formula	case	theory	remark	result
amorphous Al2O3	Bi on Al's site, mean over sites	HSE06 hybrid DFT	this method missed its lab check; a learned potential made the glass; only 3 of 6 sites gave a value	E_vert(0→+1) referenced to the valence band maximum -0.19 eV; vertical defect level below Ec, charge state 0 to +1 5.68 eV
melt-quenched amorphous AlHfO (atomic ratio Al:Hf:O = 25:12.5:62.5)	P atom occupying an O site, mean over sites	HSE06 hybrid DFT	this method missed its lab check; a learned potential made the glass; only 3 of 6 sites gave a value	E_vert(+1→0) referenced to the valence band maximum 5.32 eV; vertical defect level below Ec, charge state +1 to 0 0.28 eV
melt-quenched amorphous HfSiO (atomic ratio Hf:Si:O = 16.7:16.7:66.7)	Ga atom occupying a Si site, mean over sites	HSE06 hybrid DFT	this method missed its lab check; a learned potential made the glass; only 3 of 6 sites gave a value; often inside a band	E_vert(-2→-3) referenced to the valence band maximum 6.22 eV; vertical defect level below Ec, charge state -2 to -3 -0.34 eV
melt-quenched amorphous YO (atomic ratio Y:O = 40:60)	Bi atom occupying an Y site, mean over sites	HSE06 hybrid DFT	this method missed its lab check; a learned potential made the glass; only 3 of 6 sites gave a value	E_vert(0→-1) referenced to the valence band maximum 5.36 eV; vertical defect level below Ec, charge state 0 to -1 -0.18 eV